Computed values

With DFT-r2SCAN, we obtain for NbVFe (Amm2) a formation energy relative to the convex hull of 6 meV per atom, a cohesive energy per atom of 5.33 eV per atom, a N(EF) of 0.66 per eV per atom, a band value of the electronic specific heat coefficient of 4.65 mJ/(mol K²) and a density ρ of 7.70 g cm⁻³.
Calculations on Mg3RhGa (Cmcm) with DFT-r2SCAN yield a formation energy relative to the convex hull of 0.0 meV per atom, a cohesive energy per atom of 3.12 eV per atom, a N(EF) of 0.25 per eV per atom, a band value of the electronic specific heat coefficient of 2.90 mJ/(mol K²) and a density ρ of 4.55 g cm⁻³.
Calculations on K2LiEuI6 (Fm-3m) with r2SCAN+rVV10 yield a formation energy relative to the convex hull of 99 meV per atom, a cohesive energy per atom of 2.89 eV per atom, a N(EF) of 0.65 per eV per atom, a band value of the electronic specific heat coefficient of 15.4 mJ/(mol K²), a density ρ of 3.96 g cm⁻³ and a ΔEf with SOC of -1.426 eV per atom.
With DFT-r2SCAN, we obtain for trigonal Bi₃Ag₈Ca (P3m1, no. 156) a formation energy relative to the convex hull of 98 meV per atom, a cohesive energy per atom of 2.72 eV per atom, a N(EF) of 0.29 per eV per atom, a band value of the electronic specific heat coefficient of 8.2 mJ/(mol K²), a density ρ of 9.77 g cm⁻³ and a ΔEf with SOC of -0.046 eV per atom.